{"formula": "ZrPtS4", "sg": "I41md", "xc": "DFT (r2SCAN)", "unit cell volume (Z = 4) [Å³]": 498.5}
{"formula": "orthorhombic SrRh₂Ge₄", "sg": "Pnma", "xc": "DFT (r2SCAN)", "unit cell volume [Å³]": 529.2, "number of formula units Z": 4}
{"formula": "ScPd", "sg": "Pm-3m", "xc": "rVV10", "unit cell volume (2 atoms) [Å³]": 36.78, "volume per atom [Å³]": 18.39}
{"formula": "triclinic ordered GeTe₀.₈₇₅S₀.₁₂₅", "sg": "P1̄", "xc": "r2SCAN+D4", "unit cell volume [Å³]": 895.4, "number of atoms in the cell": 32}
{"formula": "Ga2AsSb", "sg": "C2/m", "xc": "DFT (PBEsol)", "unit cell volume [Å³]": 167.0, "number of formula units Z": 2}
{"formula": "rhombohedral Bi₄Te₃Se₃", "sg": "R3m", "xc": "r2SCAN+rVV10", "unit cell volume (hexagonal axes) [Å³]": 959.4, "number of formula units Z": 3}
{"formula": "cubic Sr₂CaMoO₆", "sg": "Fm3̄m", "xc": "DFT (PBEsol)", "unit cell volume (40 atoms) [Å³]": 556.1}
{"formula": "trigonal LiMgTi₂TaC₂O₃", "sg": "P3m1", "xc": "DFT (r2SCAN)", "unit cell volume [Å³]": 102.1, "number of formula units Z": 1}
{"formula": "hexagonal Os₅Ir₂B₇", "sg": "P6̄m2", "xc": "DFT (r2SCAN)", "unit cell volume [Å³]": 145.6, "number of formula units Z": 1}
{"formula": "Ca2Mn2Ge2C", "sg": "C2/m", "xc": "hybrid DFT (HSE06)", "remark": "doubtful", "unit cell volume (Z = 2) [Å³]": 270.4}
{"formula": "orthorhombic Bi₂TeO₆", "sg": "Cmce", "xc": "DFT (r2SCAN)", "unit cell volume (36 atoms) [Å³]": 482.7}
{"formula": "monoclinic Cr₄Fe", "sg": "C2/m", "xc": "DFT (PBEsol)", "unit cell volume [Å³]": 110.2, "number of atoms in the cell": 10}